Calculated properties

According to r2SCAN, In2 Ni1 Pt3 Y2 (No. 156) has an E_hull of 47 meV per atom, an atomisation energy per atom of 5.25 eV per atom, a DOS(EF) of 0.60 per eV per atom, a bare Sommerfeld coefficient of 11.28 mJ/(mol K²), a ρ_calc of 11.13 g/cm3 and a formation energy with SOC of -0.889 eV per atom.